Simulation summary

1. orthorhombic Ga5P3Te2S in #25: DFT (r2SCAN) single-crystal elastic constant C11 124 GPa, single-crystal elastic constant C12 16.0 GPa, single-crystal elastic constant C13 37.6 GPa, single-crystal elastic constant C22 143 GPa, single-crystal elastic constant C23 39.3 GPa, single-crystal elastic constant C33 89.3 GPa
2. hexagonal Al2Pd3Ba in #191: DFT (r2SCAN) reflectance (λ = 450 nm) 53 %, reflectance (λ = 550 nm) 64 %, reflectance (λ = 633 nm) 67 %, reflectance (λ = 650 nm) 68 %
3. orthorhombic FeWSc in #74: DFT (r2SCAN) nearest-neighbour W–Fe distance 2.59 Å, nearest-neighbour Sc–Fe distance 3.01 Å
4. CrPdAu2 in P4/mmm: r²SCAN+rVV10 D(E) averaged from about 0.4 eV below to about 0.4 eV above E_F 0.619 states/eV per atom, electron spin polarization in an energy window around E_F 73.70 %, largest atomic spin magnetic moment 3.879 μB